Calculations on Fe2OSe (space group R-3m) with DFT (PBEsol) (remark: not the ground state) yield a volume of the conventional unit cell (hexagonal axes) of 147.7 Å³ and a number of formula units Z of 3.
With PET-OMAD-S (machine-learned potential), we obtain for La6SbBiAs4 (space group No. 5) a volume of the conventional unit cell (Z = 2) of 740.8 Å³.
With DFT (PBEsol), we obtain for TaNb2P5 (space group Cmc21) a volume of the conventional unit cell (Z = 4) of 548.5 Å³.
Calculations on SnGe3CSi7 (space group No. 8) with PET-OMat-S (machine-learned potential) yield a volume of the conventional unit cell (24 atoms) of 487.1 Å³.
With rev-vdW-DF2, we obtain for CuGeO2 (space group No. 129) a volume of the conventional unit cell of 107.4 Å³ and a number of formula units Z of 2.
Calculations on Zr3Ti3Ge2Si (space group P-62m) with DFT (r2SCAN) yield a volume of the conventional unit cell of 161.5 Å³ and a number of formula units Z of 1.
With vdW-DF-cx, we obtain for Tb3ThC2 (space group No. 166) a volume of the conventional unit cell (hexagonal axes, 36 atoms) of 816.5 Å³.
With DFT (r2SCAN), we obtain for Cs2Li4PSb (space group No. 25) a volume of the conventional unit cell (8 atoms) of 228.7 Å³.
With DFT (PBEsol), we obtain for BaSrHfTiO6 (space group No. 129) a volume of the conventional unit cell of 263.9 Å³, a number of formula units Z of 2 and a volume per atom of 13.20 Å³.
Calculations on MgNi3CoO6 (space group No. 5) with r2SCAN+U yield a volume of the conventional unit cell (Z = 2) of 212.1 Å³ and a volume per atom of 9.640 Å³.
With MS2, we obtain for MnZn6 (space group No. 65) a volume of the conventional unit cell of 204.3 Å³ and a number of formula units Z of 2.
Calculations on Cd3Be2Se4Te (space group No. 44) with hybrid DFT (HSE06) yield a volume of the conventional unit cell (20 atoms) of 489.5 Å³.
With MACE-MPA-0 (machine-learned potential), we obtain for ZrTaF6 (space group No. 139) a volume of the conventional unit cell of 304.0 Å³, a number of atoms in the cell of 16 and a volume per atom of 19.00 Å³.
With DFT (r2SCAN), we obtain for Pb3As2O8 (space group No. 5) a volume of the conventional unit cell (26 atoms) of 400.0 Å³.
With DFT (PBEsol), we obtain for ZrSnSe4 (space group No. 115) a volume of the conventional unit cell (6 atoms) of 147.1 Å³.
With r2SCAN+rVV10, we obtain for LaCu3PO (space group P4/nmm) a volume of the conventional unit cell (12 atoms) of 181.0 Å³.
With r2SCAN+rVV10, we obtain for zinc azide (space group No. 14) a volume of the conventional unit cell (28 atoms) of 373.5 Å³ and a volume per atom of 13.34 Å³.
Calculations on silver metaphosphate (space group No. 167) with DFT (r2SCAN) yield a volume of the conventional unit cell (hexagonal axes) of 270.3 Å³ and a number of formula units Z of 6.
With MACE-MPA-0 (machine-learned potential), we obtain for WNi4Al (space group No. 216) a volume of the conventional unit cell of 287.6 Å³ and a number of atoms in the cell of 24.
Calculations on Hf2CAs (space group No. 194) with DFT (PBEsol) yield a volume of the conventional unit cell (8 atoms) of 123.9 Å³.
With r2SCAN+U, we obtain for Li4Fe5Ti2O12 (space group P21) a volume of the conventional unit cell of 444.8 Å³ and a number of atoms in the cell of 46.
Calculations on SmPtGa (space group Pnma) with DFT (r2SCAN) yield a volume of the conventional unit cell of 241.8 Å³ and a number of atoms in the cell of 12.
With DFT-LDA, we obtain for Sc3As2S (space group No. 164) a volume of the conventional unit cell (Z = 1) of 110.0 Å³ and a volume per atom of 18.34 Å³.
Calculations on Nb4Ir4Be3Ga4 (space group P-43m) with DFT (r2SCAN) yield a volume of the conventional unit cell of 222.8 Å³ and a number of formula units Z of 1.
Calculations on Ag4PbSiS6 (space group No. 8) with DFT (r2SCAN) yield a volume of the conventional unit cell of 561.8 Å³, a number of formula units Z of 2 and a volume per atom of 23.41 Å³.
Calculations on Zr2Se3S (space group No. 8) with PBE+D3(BJ) yield a volume of the conventional unit cell of 285.3 Å³ and a number of atoms in the cell of 12.
Calculations on 2H-silver nickelate (space group No. 194) with MACE-MPA-0 (machine-learned potential) yield a volume of the conventional unit cell (Z = 2) of 94.81 Å³.
Calculations on MnPd2H (space group I-4m2) with DFT (r2SCAN) yield a volume of the conventional unit cell (8 atoms) of 96.72 Å³.
Calculations on Tl4SiGe3P4 (space group No. 8) with DFT (PBEsol) yield a volume of the conventional unit cell of 608.6 Å³ and a number of atoms in the cell of 24.
With DFT (r2SCAN), we obtain for Nb2TcRhAs2 (space group Pmc21) a volume of the conventional unit cell of 186.0 Å³, a number of atoms in the cell of 12 and a volume per atom of 15.50 Å³.
Calculations on Cu3Cd2Zn2Al3Te8Se2 (space group No. 5) with DFT (r2SCAN) yield a volume of the conventional unit cell of 1115 Å³, a number of atoms in the cell of 40 and a volume per atom of 27.87 Å³.
With DFT (PBEsol), we obtain for MgZnO2 (space group P3m1) a volume of the conventional unit cell of 94.69 Å³, a number of formula units Z of 2 and a volume per atom of 11.84 Å³.